DFT results

Q: What does r2SCAN with HSE06 band edges give for F on O's site in Ba3Sc(CO3)F7 (space group Cmcm) (site 8g at 0.1 0.59 0.25, in the growth that favours it most) (remark: further charges may be stable)?
A: The formation energy (charge +1, Fermi level at VBM) is -1.70 eV, the formation energy (charge 0, Fermi level at VBM) is 2.47 eV and the formation energy (charge -1, Fermi level at VBM) is 6.06 eV.

Task: estimate the r2SCAN+rVV10 shifted to the HSE06 gap result for In₃SbS₆ (space group P2₁/m).
Answer: RI (long-wavelength limit) 2.92, ε_inf 8.53, refractive index at 589 nm 3.32, Δn (long-wavelength limit) 0.213, birefringence Δn at 589 nm 0.316 and energy at which direct absorption first reaches 1 per micrometre 2.43 eV